Simulation summary

When the (100) surface plane of Zn$_3$Y (Pnma) (terminated by half a layer of Zn over Zn and Zn) is calculated with r²SCAN, the work function is 4.2 eV.
We ran PET-MAD-S 1.6 (machine-learned potential) on ZrCuPdAl (F-43m) and found that its lowest optical phonon at the zone centre (negative if imaginary) is 114.1 cm⁻¹.
We ran r²SCAN+rVV10 on a Ru$_7$B$_3$(0001)/Bi$_2$Se$_3$(0001) stack (remark: this method failed a lab check: work of separation) and found that its work of separation is 2.20 J/m².
We ran r²SCAN on the (100) surface plane of Rh$_2$LaNaO$_6$ (Pmn2$_1$) and found that its surface energy is 1.2 J/m².
We ran PBEsol + SOC on SrPtGe (P213) and found that its plasma energy is 2.6 eV, its root mean square Fermi speed is 0.56 ×10⁶ m/s, its states of both spins at Fermi level is 0.19 per eV per atom, its electron phonon coupling lambda is 0.20, its transport electron phonon coupling is 0.19 and its phonon energy below which half of the transport coupling lies is 11 meV.
When amorphous HfZrYSiO$_x$N$_y$ (Hf:Zr:Y:Si = 54:20:15:11, O:N = 65:35) is calculated with r²SCAN+rVV10 (remark: a learned potential made the glass; this method failed its lab check; its conductivities tend to be low), the Allen-Feldman thermal conductivity at 300 K is 0.800 W/(m K) and the thermal diffusivity at 300 K is 0.337 mm²/s.
We ran Stillinger-Weber (force field) on Cd3Hg2SeTe4 (Imm2) and found that its shear modulus (Hill average) is 18.72 GPa, its Young's modulus (Hill average) is 49.21 GPa, its Poisson's ratio (Hill average) is 0.315, its longitudinal speed of sound in a polycrystal is 3.201 km/s, its transverse speed of sound in a polycrystal is 1.664 km/s and its elastic Debye temperature is 173.5 K.
We ran r²SCAN+rVV10 on amorphous Ge21Sn12Se67 (remark: a learned potential made the glass) and found that its harmonic heat capacity (100 K) is 0.209 J/(g K), its harmonic heat capacity (150 K) is 0.250 J/(g K), its harmonic heat capacity (200 K) is 0.270 J/(g K), its harmonic heat capacity (250 K) is 0.280 J/(g K), its harmonic heat capacity (300 K) is 0.287 J/(g K) and its harmonic heat capacity (400 K) is 0.293 J/(g K).